We ran PBEsol on MgP2O6 (magnesium metaphosphate) (space group P-31m, No. 162) and found that its directional harmonic mean hole mass ⟨1/m_h*⟩⁻¹ is 2.737 m_0, its modulus of rigidity (Hill average) is 115.5 GPa, its VRH-averaged elastic modulus E is 284.9 GPa, its c11 is 495.4 GPa and its c12 is 151.2 GPa.

When an excess electron self-trapped as a small polaron in Ta2Ni3S8 (tantalum nickel sulfide) (space group Pbam, No. 55) is calculated with r2SCAN (remark: no self-trapped carrier was found), the E_trap is 0.00 eV.

When LuScB2O6 (space group R-3, No. 148) (+1% [0001] uniaxial strain) is calculated with HSE06+BSE (remark: doubtful), the binding energy of the lowest zero-momentum exciton is 1.000 eV, the energy of the lowest optically active exciton is 5.568 eV and the n at 589 nm including e–h interaction is 1.913.

We ran r²SCAN+rVV10 on a TiN(001) coating on YSi(010) and found that its work of separation W_sep is 1.42 J/m^2, its work of adhesion (capped at twice the metal surface energy) is 1.42 J/m^2, its angle of contact is 102 degrees and its film–substrate separation is 2.59 Å.